Simulation summary

Task: estimate the r2SCAN result for SrGa2P2 (space group R-3m).
Answer: bulk modulus K 67 GPa

Task: estimate the r2SCAN result for KAgCO3 (potassium silver carbonate) (space group Ibca).
Answer: bulk modulus K 40 GPa

Task: estimate the r2SCAN result for Y8PtGa2 (space group C2/m).
Answer: bulk modulus K 57 GPa

Q: What does r2SCAN+rVV10 give for C6H16Ag2Br4N2 (space group P21/c)?
A: The bulk modulus K is 17 GPa.